Computed values

r2SCAN+U+rVV10 predicts that brucite-type Mn(OH)$_2$ has an energy above the hull (EAH) of 0.0 meV/atom and a density of 3.38 g/cm3. Experimentally, it has a density of 3.258 g/cm³ (pyrochroite, 291 K, specific gravity).
r2SCAN+rVV10 predicts that triclinic C$_{13}$H$_{12}$Cl$_2$FeN$_3$O$_3$ (P-1) has an energy above the hull (EAH) of 240 meV/atom, a cohesive energy (E$_{coh}$) of 4.97 eV atom⁻¹ and a density of 1.78 g/cm3.
r2SCAN+U predicts that NaIn2UCl6 (R3) has an energy above the hull (EAH) of 39 meV/atom and a density of 3.72 g/cm3.
r2SCAN+rVV10 predicts that monoclinic Cs$_2$NaZrI$_6$ (C2/m) has an energy above the hull (EAH) of 48 meV/atom, a cohesive energy (E$_{coh}$) of 3.17 eV atom⁻¹, a density of 4.46 g/cm3 and a DFT+SOC formation energy of -1.415 eV atom⁻¹.
r2SCAN+rVV10 predicts that trigonal NaInHfCl$_6$ (P-31c) has an energy above the hull (EAH) of 33 meV/atom, a cohesive energy (E$_{coh}$) of 3.96 eV atom⁻¹, a density of 3.36 g/cm3 and a DFT+SOC formation energy of -1.916 eV atom⁻¹.
r2SCAN+U gives monoclinic Ca$_2$HfWO$_6$ (P2$_1$/c) an energy above the hull (EAH) of 60 meV/atom and a density of 7.21 g/cm3.
r2SCAN meta-GGA predicts that tetragonal LaNbO$_4$ (I4$_1$/amd) has an energy above the hull (EAH) of 77 meV/atom, a cohesive energy (E$_{coh}$) of 6.97 eV atom⁻¹ and a density of 4.96 g/cm3. Measurements on LaNbO4 (monoclinic, C2/c) find a density of 5.906 g/cm³ (powder, X-ray density, XRD unit cell).
r2SCAN+rVV10 predicts that monoclinic GaCrSe$_3$ (P2$_1$/m) has an energy above the hull (EAH) of 57 meV/atom, a cohesive energy (E$_{coh}$) of 3.70 eV atom⁻¹ and a density of 5.08 g/cm3.
r2SCAN meta-GGA predicts that tetragonal ThFeAsN (P4/nmm) has an energy above the hull (EAH) of 0.0 meV/atom, a cohesive energy (E$_{coh}$) of 5.82 eV atom⁻¹, a density of 8.63 g/cm3 and a DFT+SOC formation energy of -1.250 eV atom⁻¹.
r2SCAN+rVV10 predicts that monoclinic FrCuS$_3$ (C2/c) has an energy above the hull (EAH) of 43 meV/atom, a density of 5.06 g/cm3 and a DFT+SOC formation energy of -0.582 eV atom⁻¹.
r2SCAN+rVV10 predicts that C12H9AgN4O3 (P-1) has an energy above the hull (EAH) of 345 meV/atom, a cohesive energy (E$_{coh}$) of 5.05 eV atom⁻¹ and a density of 2.09 g/cm3.
r2SCAN+rVV10 gives tetragonal CaAl$_2$Te$_4$ (I422) an energy above the hull (EAH) of 27 meV/atom, a cohesive energy (E$_{coh}$) of 3.72 eV atom⁻¹, a density of 4.58 g/cm3 and a DFT+SOC formation energy of -0.889 eV atom⁻¹.
r2SCAN meta-GGA predicts that orthorhombic YP$_5$O$_{14}$ (Pnma) has an energy above the hull (EAH) of 0.0 meV/atom, a cohesive energy (E$_{coh}$) of 5.58 eV atom⁻¹ and a density of 3.11 g/cm3.
r2SCAN+U predicts that monoclinic CaMo$_3$O(PO$_4$)$_3$ (P2$_1$/m) has an energy above the hull (EAH) of 43 meV/atom and a density of 4.01 g/cm3.
r2SCAN+rVV10 gives triclinic C$_8$H$_8$O$_4$Zn (P-1) an energy above the hull (EAH) of 151 meV/atom, a cohesive energy (E$_{coh}$) of 4.95 eV atom⁻¹ and a density of 1.98 g/cm3.
r2SCAN+rVV10 predicts that rhombohedral RbTbSe$_2$ (R-3m) (remark: 4f levels left out) has an energy above the hull (EAH) of 0.0 meV/atom and a density of 5.52 g/cm3.
r2SCAN meta-GGA predicts that Li6CuB4O10 (P-1) has an energy above the hull (EAH) of 11 meV/atom, a cohesive energy (E$_{coh}$) of 5.50 eV atom⁻¹ and a density of 2.58 g/cm3.
r2SCAN+rVV10 predicts that rhombohedral K$_4$TlLa$_3$S$_8$ (R-3m) has an energy above the hull (EAH) of 47 meV/atom, a cohesive energy (E$_{coh}$) of 4.51 eV atom⁻¹, a density of 3.85 g/cm3 and a DFT+SOC formation energy of -1.801 eV atom⁻¹.
r2SCAN+rVV10 predicts that NaAgPb2Cl6 (R3) has an energy above the hull (EAH) of 49 meV/atom, a cohesive energy (E$_{coh}$) of 3.23 eV atom⁻¹, a density of 4.59 g/cm3 and a DFT+SOC formation energy of -1.329 eV atom⁻¹.
r2SCAN+rVV10 gives orthorhombic Ca$_4$BiNSe (Cmcm) an energy above the hull (EAH) of 92 meV/atom, a cohesive energy (E$_{coh}$) of 4.17 eV atom⁻¹, a density of 4.41 g/cm3 and a DFT+SOC formation energy of -1.460 eV atom⁻¹.
r2SCAN meta-GGA predicts that monoclinic Na$_3$LiPu$_2$S$_6$ (C2/m) has an energy above the hull (EAH) of 2 meV/atom, a cohesive energy (E$_{coh}$) of 4.11 eV atom⁻¹, a density of 4.69 g/cm3 and a DFT+SOC formation energy of -1.703 eV atom⁻¹.
r2SCAN+rVV10 predicts that monoclinic Sc$_2$VTe$_4$ (Cm) has an energy above the hull (EAH) of 11 meV/atom, a cohesive energy (E$_{coh}$) of 4.54 eV atom⁻¹, a density of 5.63 g/cm3 and a DFT+SOC formation energy of -1.191 eV atom⁻¹.
r2SCAN meta-GGA gives tetragonal MgGaRhO$_4$ (P4$_1$22) an energy above the hull (EAH) of 9 meV/atom, a cohesive energy (E$_{coh}$) of 5.00 eV atom⁻¹ and a density of 5.76 g/cm3.
r2SCAN meta-GGA gives rhombohedral TlBe$_2$PuF$_8$ (R-3) an energy above the hull (EAH) of 74 meV/atom, a cohesive energy (E$_{coh}$) of 5.08 eV atom⁻¹, a density of 5.71 g/cm3 and a DFT+SOC formation energy of -3.377 eV atom⁻¹.